Simulation summary

| Compound | Symmetry | System | Method | Remark | Result |
|---|---|---|---|---|---|
| LiRhO₂ | R-3m | with the lattice vectors of LiCoO₂ | DFT (PBEsol) | - | mean nearest-neighbour (NN) spacing 1.986 angstrom; mean Rh-site bond distance (CN = 6) 2.001 angstrom |
| CoAl (cobalt aluminide) | P4/mmm | with the lattice vectors of TiAl | DFT (PBEsol) | - | mean nearest-neighbour (NN) spacing 2.794 angstrom; mean Co-site bond distance (CN = 12) 2.815 angstrom |
| ScAg₂ (110) surface | I4/mmm | thickness t = 5.0 Å | DFT (PBE) | - | mean nearest-neighbour (NN) spacing 2.846 angstrom; height difference between the highest and lowest nuclei in the film 2.477 angstrom; shortest interatomic distance 2.846 angstrom |
| cubic triniobium tin | - | +1.5% biaxial (001) strain at constant perpendicular cell length | DFT (r2SCAN) | - | mean nearest-neighbour (NN) spacing 2.722 angstrom; minimum first-shell coordination distance d_min of Sn 2.990 angstrom; first-shell Sn bond distance (max.) 3.001 angstrom |
| TaWMo (100) surface | I4mm | thickness t = 7.9 Å | DFT (PBEsol) | - | mean nearest-neighbour (NN) spacing 2.628 angstrom; height difference between the highest and lowest nuclei in the film 6.330 angstrom; shortest interatomic distance 2.526 angstrom |
| wurtzite cadmium sulphide | P6₃mc | +1.5% biaxial (0001) strain at constant perpendicular cell length | DFT (PBEsol) | - | mean nearest-neighbour (NN) spacing 2.551 angstrom; minimum first-shell coordination distance d_min of Cd 2.551 angstrom; first-shell Cd bond distance (max.) 2.553 angstrom |
| 9R lithium metal | - | under +1.12% shear between [11-20] and [0001] | DFT (r2SCAN) | doubtful | mean nearest-neighbour (NN) spacing 3.084 angstrom; minimum first-shell coordination distance d_min of Li 3.084 angstrom; first-shell Li bond distance (max.) 3.123 angstrom |
| wurtzite zinc sulphide | - | uniaxial strain ∥ [0001]: +1%, transverse dimensions constant | DFT (PBEsol) | - | mean nearest-neighbour (NN) spacing 2.323 angstrom; minimum first-shell coordination distance d_min of Zn 2.323 angstrom; first-shell Zn bond distance (max.) 2.333 angstrom |